{"compound": "chalcopyrite SnCdP₂", "method": "r2SCAN+rVV10", "unit cell volume (Z = 4) [Å³]": 403.5}
{"compound": "tantalum phosphide TaP₂", "space_group": "P1̄", "method": "PET-OMAD-S (machine-learned potential)", "unit cell volume (6 atoms) [Å³]": 93.40}
{"compound": "magnesium cadmium plutonium oxide Mg₂CdPuO₆", "space_group": "R3", "method": "r2SCAN+U", "volume of the unit cell (hexagonal axes) [Å³]": 366.0, "number of atoms in the cell": 30, "volume per atom [Å³]": 12.20}
{"compound": "alpha-SnO", "space_group": "P4/nmm", "method": "r2SCAN+rVV10", "conventional cell volume (Z = 2) [Å³]": 68.65, "volume per atom [Å³]": 17.16}
{"compound": "Bi₃Ga₃Cd₃SeS₂", "space_group": "Cm", "method": "HSE06", "volume of the conventional unit cell (24 atoms) [Å³]": 703.0}
{"compound": "magnesium silver tin sulfide MgAg₂SnS₄", "space_group": "P4̄2m", "method": "r2SCAN+D3(BJ)-ATM", "unit cell volume [Å³]": 188.4, "number of formula units Z": 1}
{"compound": "gallium aluminum oxide GaAlO₃", "space_group": "Cm", "method": "PBE", "unit cell volume [Å³]": 206.4, "number of formula units Z": 4}
{"compound": "LaZr₂Pt intermetallic", "space_group": "P4₂/nbc", "method": "r2SCAN", "cell volume (Z = 8) [Å³]": 770.2, "volume per atom [Å³]": 24.07}
{"compound": "chromium molybdenum chloride CrMoCl₆", "space_group": "P3̄1m", "method": "r2SCAN+U", "cell volume V [Å³]": 214.6, "number of formula units Z": 1}
{"compound": "rubidium gallium oxide RbGaO₂", "space_group": "Fd3̄m", "method": "PET-OMat-S (machine-learned potential)", "unit cell volume [Å³]": 605.6, "number of formula units Z": 8}
{"compound": "In3BN2P2", "space_group": "P3m1", "method": "MACE-MPA-0 (machine-learned potential)", "unit cell volume [Å³]": 141.7, "number of atoms in the cell": 8, "volume per atom [Å³]": 17.71}
{"compound": "indium tin arsenide InSnAs", "space_group": "F4̄3m", "method": "PET-OMat-S (machine-learned potential)", "cell volume [Å³]": 362.7, "number of atoms in the cell": 12}
{"compound": "Fe8Al", "space_group": "R-3", "method": "r2SCAN", "volume of the conventional unit cell (hexagonal axes, Z = 3) [Å³]": 320.8}
{"compound": "ZnY₂Pd₃ intermetallic", "space_group": "P4/mmm", "method": "HSE06", "unit cell volume [Å³]": 115.1, "number of atoms in the cell": 6}
{"compound": "MoTiZrHfSi₈", "space_group": "P2", "method": "SevenNet-0 (machine-learned potential)", "cell volume [Å³]": 180.8, "number of formula units Z": 1}
{"compound": "Pb3CdSe2Te2", "space_group": "R3m", "method": "GFN1-xTB (tight binding)", "cell volume (hexagonal axes) [Å³]": 663.4, "number of formula units Z": 3}
{"compound": "CO2", "space_group": "C2/m", "method": "HSE06", "conventional cell volume [Å³]": 723.7, "number of atoms in the cell": 72, "volume per atom [Å³]": 10.05}
{"compound": "lutetium yttrium germanide Lu₃Y₂Ge₃", "space_group": "Cmcm", "method": "r2SCAN", "unit cell volume (32 atoms) [Å³]": 757.4}
{"compound": "MoSe", "space_group": "P63/m", "method": "r2SCAN", "unit cell volume (12 atoms) [Å³]": 291.0, "volume per atom [Å³]": 24.25}
{"compound": "TiPN₃", "space_group": "Amm2", "method": "PBEsol", "volume of the conventional unit cell (10 atoms) [Å³]": 127.2}
{"compound": "hafnium nickel boride HfNiB₂", "space_group": "Cmcm", "method": "r2SCAN", "unit-cell volume [Å³]": 160.5, "number of formula units Z": 4}
{"compound": "SnGeSi₄O₁₂", "space_group": "C2", "method": "MACE-MPA-0 (machine-learned potential)", "conventional cell volume [Å³]": 513.4, "number of atoms in the cell": 36}
{"compound": "dehydroxylated pyrophyllite (Al₂Si₄O₁₁)", "method": "r2SCAN+D4", "volume of the conventional unit cell [Å³]": 217.8, "number of formula units Z": 1, "volume per atom [Å³]": 12.81}
{"compound": "double perovskite Cs2AgInBr6", "space_group": "Fm-3m", "method": "PET-OMAD-S (machine-learned potential)", "conventional cell volume (40 atoms) [Å³]": 1301}